| Crystal | Symmetry | Theory | Result |
|---|---|---|---|
| Ca₃Al₂Te₆ | No. 146 | PBEsol+D3 | atomic volume 35.3 A^3/atom |
| AgBiMnTeO₆(10-2) slab | No. 4 | r2SCAN | specific surface energy 0.46 J/m² |
| CaPtSn | No. 62 | r2SCAN | electric field gradient Vzz at Ca 1.15 ×10²¹ V/m²; Ca quadrupolar asymmetry parameter ηQ 0.28; abs(CQ) for Ca 1.14 MHz; highest Ca NQR frequency 0.242 MHz; electric field gradient Vzz at Sn 11.4 ×10²¹ V/m²; Sn quadrupolar asymmetry parameter ηQ 0.36 |
| Na2LiBN2 | C2/m | r2SCAN | E above hull 31 meV per atom; cohesive energy (E_coh) 3.98 eV per atom; volumetric mass density 2.15 g/cm3 |